Simulation summary

Task: estimate the r2SCAN+U result for rhombohedral Ba₃BiFeTi₃O₁₂ (space group No. 160).
Answer: density 6.45 g cm⁻³ and energy above the convex hull of competing phases 7 meV atom⁻¹

Task: estimate the DFT-r2SCAN result for Sr2NiRuIn4 (space group Amm2).
Answer: real part of the dielectric function at 633 nm -2.1 and imaginary part of the dielectric constant at a wavelength of 633 nm 13

Task: estimate the r2SCAN+rVV10 result for triclinic C₁₇H₁₂BrClN₂O (space group No. 2).
Answer: splitting of the top two valence bands 0.00 eV

Q: What does DFT-r2SCAN give for trigonal Li₅Cu₂Ge₂ (space group No. 164)?
A: The V/N is 13.8 Å³/atom.

Q: What does HSE06+SOC give for conduction-band electrons in tetragonal LuOBr (space group No. 129)?
A: The (S²σ/τ)_max at T = 300 K is 4.2 ×10¹⁰ W/(m K² s), the (S²σ/τ)_max at T = 600 K is 14 ×10¹⁰ W/(m K² s) and the (S²σ/τ)_max at T = 900 K is 32 ×10¹⁰ W/(m K² s).

Task: estimate the a dielectric-dependent hybrid+SOC result for PbZr₀.₅Ti₀.₅O₃/SrHfO₃, coherently strained to (001)-oriented SrHfO₃ (remark: this method failed a lab check: barrier for electrons).
Answer: conduction-band edge of the second layer above that of the first layer 2.012 eV

Q: What does r2SCAN+rVV10 give for Bi2S2BrCl (space group Pmm2)?
A: The E above hull is 61 meV atom⁻¹, the cohesive energy (E_coh) is 3.02 eV atom⁻¹, the density is 5.69 g cm⁻³ and the E_form (SOC) is -0.561 eV atom⁻¹.

Task: estimate the DFT-r2SCAN result for tetragonal Ti₅Pt₄Au (space group No. 123).
Answer: Fermi-level density of states g(EF) in the presence of SOC 0.64 per eV per atom

Task: estimate the PET-OMat-S (machine-learned potential) result for rhombohedral GaAl₂B₂N₅ (space group No. 160) (-1.5% biaxial strain in the (0001) plane).
Answer: strain energy 6.763 meV atom⁻¹ and average in-plane normal stress (+ tensile, − compressive) -8.119 GPa

Q: What does PET-OMat-S (machine-learned potential) give for rhombohedral CsRbHCl (space group No. 160)?
A: The lowest ω_opt(Γ) (< 0 if imaginary) is 45.05 cm^-1.

Q: What does MACE-MPA-0 (machine-learned potential) give for La2TbAg (space group Imm2) (remark: not the ground state)?
A: The formation energy from the elements is -0.12 eV atom⁻¹.

Q: What does DFT-HSE06 give for Rb2Cu(CO3)2 (space group C2/m)?
A: The largest sphere-integrated Cu moment magnitude is 0.72 Bohr magnetons.